First-principles data

With DFT (r2SCAN), we obtain for CaMg₂Ga₂ (C2/m) a calculated band gap of 0.0 eV. Calculations on TiSn₉O₂₀ (C2/m) (at 600 kelvin) with DFT (r2SCAN) yield a lattice thermal conductivity within one 100 nm grain (a) of 8.2 W/(m K), a lattice thermal conductivity within one 100 nm grain (b) of 7.6 W/(m K) and a lattice thermal conductivity within one 100 nm grain (c) of 7.1 W/(m K). With BLYP, we obtain for IrRh₃Al₁₂ (Imm2) (shear strain of +3.6% between the [100] and [001] directions) a density of states within about 0.4 eV of the Fermi level of 0.208 states/eV per atom. With HSE06+D3(BJ), we obtain for an atomically thin sheet of Zr₂Pt₃Se₁₀ (C2/m) (2L) a calculated smallest direct gap of 1.228 eV and a hole mass (harmonic mean over directions) of 0.568 m_e. With DFT (r2SCAN), we obtain for BaRuO₄ (P2₁/c) a vibrational free energy (50 K) of 56 meV/atom, a vibrational free energy (100 K) of 52 meV/atom, a vibrational free energy (200 K) of 36 meV/atom, a vibrational free energy (298 K) of 10 meV/atom, a vibrational free energy (600 K) of -105 meV/atom and a vibrational free energy (1000 K) of -314 meV/atom. Calculations on SrCrF₄ (I4/mcm) (at 300 kelvin) with r2SCAN+U yield a frequency below which heat is carried in 100 nm grains (50%) of 66 cm-1 and a frequency below which heat is carried in 100 nm grains (90%) of 204 cm-1. Calculations on AgCrMo₂O₈ (P3̄m1) with r2SCAN+U yield a Curie Weiss temperature of -12 K. Calculations on NaLa(SO₄)₂·H₂O (P3₁21) with DFT (r2SCAN) (remark: has imaginary modes; without LO-TO splitting) yield a highest zone-center phonon of 3779 cm-1.